DFT results

Formula  Symmetry  System  Method  Theoretical energy gap [eV]
Ca2Pd3Sb2(100) surface  C2/m  film 5.0 angstroms in thickness  r2SCAN meta-GGA  0.00